Calculations on Mo2C (space group Pnnm) with DFT (r2SCAN) yield a phonon entropy at 50 K of 3.0 J/(mol K), a phonon entropy at 100 K of 16.5 J/(mol K), a phonon entropy at 200 K of 43.8 J/(mol K), a phonon entropy at 298 K of 65.4 J/(mol K), a phonon entropy at 600 K of 111.0 J/(mol K) and a phonon entropy at 1000 K of 147.6 J/(mol K). As measured, Mo2C (phase not stated) has a standard entropy of 65.86 J/(mol K).

With DFT (r2SCAN), we obtain for Ag2SiSe3 (space group P21/c) a phonon entropy at 50 K of 53.4 J/(mol K), a phonon entropy at 100 K of 113.4 J/(mol K), a phonon entropy at 200 K of 195.6 J/(mol K), a phonon entropy at 298 K of 249.6 J/(mol K), a phonon entropy at 600 K of 350.4 J/(mol K) and a phonon entropy at 1000 K of 426.0 J/(mol K).

Calculations on MgSr2SbAs (space group Cmc21) with r²SCAN+rVV10 yield a phonon entropy at 50 K of 25.5 J/(mol K), a phonon entropy at 100 K of 75.0 J/(mol K), a phonon entropy at 200 K of 147.0 J/(mol K), a phonon entropy at 298 K of 193.5 J/(mol K), a phonon entropy at 600 K of 279.0 J/(mol K) and a phonon entropy at 1000 K of 342.5 J/(mol K).

With r²SCAN+U, we obtain for In2MnF8 (space group C2/m) a phonon entropy at 50 K of 25 J/(mol K), a phonon entropy at 100 K of 84 J/(mol K), a phonon entropy at 200 K of 196 J/(mol K), a phonon entropy at 298 K of 284 J/(mol K), a phonon entropy at 600 K of 460 J/(mol K) and a phonon entropy at 1000 K of 596 J/(mol K).

Calculations on layered perovskite ZnK2F4 with DFT (r2SCAN) yield a phonon entropy at 50 K of 17.5 J/(mol K), a phonon entropy at 100 K of 65.8 J/(mol K), a phonon entropy at 200 K of 150.5 J/(mol K), a phonon entropy at 298 K of 211.4 J/(mol K), a phonon entropy at 600 K of 327.6 J/(mol K) and a phonon entropy at 1000 K of 415.1 J/(mol K).

With DFT (r2SCAN), we obtain for famatinite-type Cu3AsSe4 a phonon entropy at 50 K of 43.2 J/(mol K), a phonon entropy at 100 K of 117.6 J/(mol K), a phonon entropy at 200 K of 230.4 J/(mol K), a phonon entropy at 298 K of 304.8 J/(mol K), a phonon entropy at 600 K of 440.8 J/(mol K) and a phonon entropy at 1000 K of 542.4 J/(mol K). In the lab, it shows a standard entropy of 325 J/(mol K) (298 K, EMF).

Calculations on CoHf4P (space group P4/mcc) with DFT (r2SCAN) yield a phonon entropy at 50 K of 25.8 J/(mol K), a phonon entropy at 100 K of 81.6 J/(mol K), a phonon entropy at 200 K of 166.2 J/(mol K), a phonon entropy at 298 K of 221.4 J/(mol K), a phonon entropy at 600 K of 323.4 J/(mol K) and a phonon entropy at 1000 K of 399.6 J/(mol K).

With DFT (r2SCAN), we obtain for Ir2HgS4 (space group Fd-3m) a phonon entropy at 50 K of 23.8 J/(mol K), a phonon entropy at 100 K of 63.0 J/(mol K), a phonon entropy at 200 K of 137.2 J/(mol K), a phonon entropy at 298 K of 193.9 J/(mol K), a phonon entropy at 600 K of 308.0 J/(mol K) and a phonon entropy at 1000 K of 394.8 J/(mol K).

With r²SCAN+rVV10, we obtain for Sr6Te5Se (space group C2/m) a phonon entropy at 50 K of 88 J/(mol K), a phonon entropy at 100 K of 232 J/(mol K), a phonon entropy at 200 K of 420 J/(mol K), a phonon entropy at 298 K of 535 J/(mol K), a phonon entropy at 600 K of 743 J/(mol K) and a phonon entropy at 1000 K of 895 J/(mol K).

With DFT (r2SCAN), we obtain for Ba2NdAlO5 (space group P21) a phonon entropy at 50 K of 29.7 J/(mol K), a phonon entropy at 100 K of 82.8 J/(mol K), a phonon entropy at 200 K of 172.8 J/(mol K), a phonon entropy at 298 K of 241.2 J/(mol K), a phonon entropy at 600 K of 381.6 J/(mol K) and a phonon entropy at 1000 K of 491.4 J/(mol K).

Calculations on IrInF6 (space group C2/m) with r²SCAN+rVV10 yield a phonon entropy at 50 K of 24.0 J/(mol K), a phonon entropy at 100 K of 65.6 J/(mol K), a phonon entropy at 200 K of 141.6 J/(mol K), a phonon entropy at 298 K of 202.4 J/(mol K), a phonon entropy at 600 K of 327.2 J/(mol K) and a phonon entropy at 1000 K of 425.6 J/(mol K).

Calculations on CaBaSi (space group Pnma) with DFT (r2SCAN) yield a phonon entropy at 50 K of 18.0 J/(mol K), a phonon entropy at 100 K of 46.8 J/(mol K), a phonon entropy at 200 K of 89.7 J/(mol K), a phonon entropy at 298 K of 117.9 J/(mol K), a phonon entropy at 600 K of 168.9 J/(mol K) and a phonon entropy at 1000 K of 207.0 J/(mol K).